Simulation summary

According to r²SCAN, Cd₂Zn₃Te₅ in R3m, rhombohedral has a volume of the conventional unit cell (hexagonal axes) of 935.4 Å³ and a number of formula units Z of 3.
According to r2SCAN+D3(BJ), NbHgI4 in C2/m has a volume of the conventional unit cell (12 atoms) of 451.4 Å³ and a volume per atom of 37.61 Å³.
According to SevenNet-0 (machine-learned potential), Mn₃PtP in P-4m2, tetragonal (remark: doubtful: it relaxed to a cell whose proportions differ from the given one's by over 8%) has a volume of the conventional unit cell (5 atoms) of 77.09 Å³.
According to GGA-PBEsol, CuAu-I-type Ga₂SbAs has a volume of the conventional unit cell (4 atoms) of 102.3 Å³.
According to r²SCAN, Sr₃TaN₃ in P6₃/m, hexagonal has a volume of the conventional unit cell of 296.4 Å³ and a number of atoms in the cell of 14.
According to GGA-PBEsol, Mg₆InGa₅ in C2/m, monoclinic has a volume of the conventional unit cell (Z = 2) of 459.1 Å³.
According to rigid-ion Morse (force field), MgZn₃O₄ in Pmm2, orthorhombic has a volume of the conventional unit cell (8 atoms) of 94.15 Å³.
At the mBEEF level, BaCaSb in P4/nmm, tetragonal shows a volume of the conventional unit cell (Z = 2) of 227.8 Å³ and a volume per atom of 37.96 Å³.
According to HSE, ZrRh₂Ag in P4/mmm, tetragonal has a volume of the conventional unit cell of 63.39 Å³ and a number of atoms in the cell of 4.
At the PET-OMat-S (machine-learned potential) level, Sn₄Si₄C₅Ge₃ in Pm, monoclinic shows a volume of the conventional unit cell (Z = 1) of 277.3 Å³.
At the GGA-PBEsol level, rocksalt YN in Fm-3m, cubic shows a volume of the conventional unit cell (Z = 4) of 114.5 Å³.
At the r²SCAN level, Hf12Ti35Ru in Pm shows a volume of the conventional unit cell of 887.5 Å³, a number of atoms in the cell of 48 and a volume per atom of 18.49 Å³.
At the SevenNet-0 (machine-learned potential) level, weberite-type Y₃TaO₇ in C222₁, orthorhombic shows a volume of the conventional unit cell of 603.4 Å³ and a number of formula units Z of 4.
According to r²SCAN, Sc₃Co₂Al in Fd-3m, cubic has a volume of the conventional unit cell of 1626 Å³, a number of atoms in the cell of 96 and a volume per atom of 16.94 Å³.
At the MS2 level, K₂LiCrH₆ in P-3m1, trigonal shows a volume of the conventional unit cell (10 atoms) of 138.7 Å³.
According to PET-OMat-S (machine-learned potential), RbTl2TaSe4 in I-42m has a volume of the conventional unit cell (Z = 2) of 554.9 Å³.
According to PET-OMAD-S (machine-learned potential), Cs₂MgPbSe₄ in I-42m, tetragonal has a volume of the conventional unit cell of 518.0 Å³ and a number of formula units Z of 2.
According to GGA-PBEsol, HfZrTi₂Se₈ in Pm, monoclinic has a volume of the conventional unit cell of 253.3 Å³ and a number of atoms in the cell of 12.
At the rev-vdW-DF2 level, Ca2Sn4Se5S in Cmmm shows a volume of the conventional unit cell of 658.8 Å³, a number of formula units Z of 2 and a volume per atom of 27.45 Å³.
At the r2SCAN+rVV10 level, KSbS₂ in C2/c, monoclinic shows a volume of the conventional unit cell (Z = 4) of 458.4 Å³.
At the MACE-MPA-0 (machine-learned potential) level, Hf₃SnO₈ in I-42m, tetragonal shows a volume of the conventional unit cell (24 atoms) of 274.6 Å³.
At the MS1 level, TiMnIrPd in P4₂/mmc, tetragonal shows a volume of the conventional unit cell of 115.4 Å³ and a number of atoms in the cell of 8.
At the r2SCAN+rVV10 level, AgPtAsS₂ in Cmc2₁, orthorhombic shows a volume of the conventional unit cell of 382.8 Å³, a number of atoms in the cell of 20 and a volume per atom of 19.14 Å³.
At the r2SCAN+D3(BJ) level, SiSe₂ in P-3m1, trigonal shows a volume of the conventional unit cell of 64.43 Å³, a number of formula units Z of 1 and a volume per atom of 21.48 Å³.
According to GGA-PBEsol, GaSc₅N₆ in Amm2, orthorhombic has a volume of the conventional unit cell (Z = 2) of 308.1 Å³.
According to r²SCAN, Nb₄Ru₃Al in P4/mmm, tetragonal has a volume of the conventional unit cell of 129.3 Å³ and a number of formula units Z of 1.
According to OFR2, CuGaSe2 in I-42m has a volume of the conventional unit cell (16 atoms) of 370.6 Å³ and a volume per atom of 23.16 Å³.
At the HSE level, Zr₈Ge₇MoO₃₂ in I-4, tetragonal shows a volume of the conventional unit cell of 1006 Å³, a number of formula units Z of 2 and a volume per atom of 10.48 Å³.
At the GGA-PBEsol level, ZrMoSn₂S₈ in C2/m, monoclinic shows a volume of the conventional unit cell of 536.0 Å³, a number of atoms in the cell of 24 and a volume per atom of 22.33 Å³.
At the r2SCAN+rVV10 level, Ag₂HgGeTe₄ in I-4, tetragonal shows a volume of the conventional unit cell of 507.0 Å³ and a number of atoms in the cell of 16.
At the r²SCAN level, NaSr3SbO6 in R-3c shows a volume of the conventional unit cell (hexagonal axes, Z = 6) of 959.6 Å³ and a volume per atom of 14.54 Å³.
According to GGA-PBEsol, Hf2Si3N5 in I4/mmm has a volume of the conventional unit cell (Z = 2) of 203.6 Å³ and a volume per atom of 10.18 Å³.